DFT results

Crystal, Space group, Case, Theory, Remark, Result
triclinic K2GeSe3, #2, hole-type charge carriers, HSE06 with spin–orbit coupling, -, maximum S²σ/τ at room temperature 11 ×10¹⁰ W/(m K² s); maximum S²σ/τ at 600 K 16 ×10¹⁰ W/(m K² s); maximum S²σ/τ at 900 K 16 ×10¹⁰ W/(m K² s)
hexagonal mercury sulfide, #176, hole-type charge carriers, HSE06 with spin–orbit coupling, -, maximum S²σ/τ at room temperature 5.1 ×10¹⁰ W/(m K² s); maximum S²σ/τ at 600 K 12 ×10¹⁰ W/(m K² s); maximum S²σ/τ at 900 K 17 ×10¹⁰ W/(m K² s)
rhombohedral Ba3InRhO6, #167, free carriers (electrons), r2SCAN with spin–orbit coupling, -, maximum S²σ/τ at room temperature 2.7 ×10¹⁰ W/(m K² s); maximum S²σ/τ at 600 K 5.9 ×10¹⁰ W/(m K² s); maximum S²σ/τ at 900 K 9.6 ×10¹⁰ W/(m K² s)
monoclinic CuGaSeS, #9, hole-type charge carriers, HSE06 with spin–orbit coupling, -, maximum S²σ/τ at room temperature 13 ×10¹⁰ W/(m K² s); maximum S²σ/τ at 600 K 42 ×10¹⁰ W/(m K² s); maximum S²σ/τ at 900 K 71 ×10¹⁰ W/(m K² s)
Ba3SnO4, Pmn21, electrons, HSE06 with spin–orbit coupling, -, maximum S²σ/τ at room temperature 11 ×10¹⁰ W/(m K² s); maximum S²σ/τ at 600 K 29 ×10¹⁰ W/(m K² s); maximum S²σ/τ at 900 K 45 ×10¹⁰ W/(m K² s)
SrNbVO6, P3, holes, HSE06 with spin–orbit coupling, -, maximum S²σ/τ at room temperature 29 ×10¹⁰ W/(m K² s); maximum S²σ/τ at 600 K 33 ×10¹⁰ W/(m K² s); maximum S²σ/τ at 900 K 31 ×10¹⁰ W/(m K² s)
triclinic Ba3SrMo4O16, #1, free carriers (electrons), HSE06 with spin–orbit coupling, -, maximum S²σ/τ at room temperature 6.2 ×10¹⁰ W/(m K² s)
cubic aluminum antimonide, -, free carriers (electrons), r2SCAN with spin–orbit coupling, -, maximum PF/τ at room temperature with a Seebeck coefficient of at least 100 μV/K in magnitude 15 ×10¹⁰ W/(m K² s)
köttigite (Zn3(AsO4)2·8H2O), -, hole-type charge carriers, r2SCAN with spin–orbit coupling, "The holes are so heavy that they may hop rather than move in bands, which the calculation assumes", maximum S²σ/τ at room temperature 4.1 ×10¹⁰ W/(m K² s); maximum S²σ/τ at 600 K 4.9 ×10¹⁰ W/(m K² s); maximum S²σ/τ at 900 K 5.7 ×10¹⁰ W/(m K² s)
tetragonal La2Hf2O5S2, #139, free carriers (electrons), HSE06 with spin–orbit coupling, -, maximum S²σ/τ at room temperature 4.9 ×10¹⁰ W/(m K² s); maximum S²σ/τ at 600 K 9.5 ×10¹⁰ W/(m K² s); maximum S²σ/τ at 900 K 14 ×10¹⁰ W/(m K² s)
orthorhombic Sr2YAlS5, #36, hole-type charge carriers, HSE06 with spin–orbit coupling, -, maximum S²σ/τ at room temperature 4.5 ×10¹⁰ W/(m K² s); maximum S²σ/τ at 600 K 11 ×10¹⁰ W/(m K² s); maximum S²σ/τ at 900 K 19 ×10¹⁰ W/(m K² s)
orthorhombic WMoTe4, #35, hole-type charge carriers, r2SCAN with spin–orbit coupling, "The undoped crystal's own electrons and holes change the coefficient by 10 μV/K or more up to 10¹⁹ per cm³ at 900 K, and the second set's often at heavier doping and lower temperature too. Those values hang on the gap, and on giving electrons and holes the same relaxation time. r2SCAN usually makes a gap too narrow. HSE06 gives these bands a gap of 1.07 eV", maximum S²σ/τ at room temperature 6.7 ×10¹⁰ W/(m K² s); maximum S²σ/τ at 600 K 17 ×10¹⁰ W/(m K² s); maximum S²σ/τ at 900 K 29 ×10¹⁰ W/(m K² s)
monoclinic SnGe(PO4)2, #12, hole-type charge carriers, HSE06 with spin–orbit coupling, -, maximum S²σ/τ at room temperature 16 ×10¹⁰ W/(m K² s); maximum S²σ/τ at 600 K 29 ×10¹⁰ W/(m K² s); maximum S²σ/τ at 900 K 35 ×10¹⁰ W/(m K² s)
monoclinic Mg3Se2S, #9, free carriers (electrons), r2SCAN with spin–orbit coupling, -, maximum S²σ/τ at room temperature 6.4 ×10¹⁰ W/(m K² s); maximum S²σ/τ at 600 K 22 ×10¹⁰ W/(m K² s); maximum S²σ/τ at 900 K 40 ×10¹⁰ W/(m K² s)
tetragonal terbium phosphate, #141, hole-type charge carriers, HSE06, -, maximum S²σ/τ at room temperature 20 ×10¹⁰ W/(m K² s); maximum S²σ/τ at 600 K 52 ×10¹⁰ W/(m K² s); maximum S²σ/τ at 900 K 68 ×10¹⁰ W/(m K² s)
rhombohedral KSmTe2, #166, hole-type charge carriers, r2SCAN with spin–orbit coupling, -, maximum S²σ/τ at room temperature 3.4 ×10¹⁰ W/(m K² s); maximum S²σ/τ at 600 K 9.4 ×10¹⁰ W/(m K² s); maximum S²σ/τ at 900 K 17 ×10¹⁰ W/(m K² s)